DFT results

Crystal & Symmetry & Theory & Remark & Result \\
\hline
mitrofanovite Pt3Te4 & R-3m & PBEsol & - & unit cell volume (hexagonal axes, Z = 3) 486.2 Å³ \\
Co₃RuGeSi₃ & R3, No. 146 & PBEsol & - & unit cell volume (hexagonal axes, 24 atoms) 276.9 Å³ \\
Tl₂Pd₉Ca₅B₂ & P-6m2, No. 187 & r2SCAN & - & unit cell volume (Z = 1) 330.8 Å³ \\
TeSe2 & C2 & PET-MAD-S 1.6 (machine-learned potential) & doubtful: it relaxed to a cell whose proportions differ from the given one's by over 8% & unit cell volume (6 atoms) 186.3 Å³; volume per atom 31.05 Å³ \\
ZrAsBr & P3m1, No. 156 & MACE-MPA-0+D3(BJ) (machine-learned potential) & - & volume of the conventional unit cell 76.60 Å³; number of atoms in the cell 3 \\
AlGaB3N2P3 & Cm & LDA & - & conventional cell volume (Z = 2) 235.1 Å³; volume per atom 11.76 Å³ \\
SnZnCu₂S₄ & I-4, No. 82 & r2SCAN+rVV10 & - & volume of the unit cell (16 atoms) 313.1 Å³; volume per atom 19.57 Å³ \\
SnInAu₃ & P2/m, No. 10 & PBE & - & volume of the unit cell 229.0 Å³; number of atoms in the cell 10; volume per atom 22.90 Å³ \\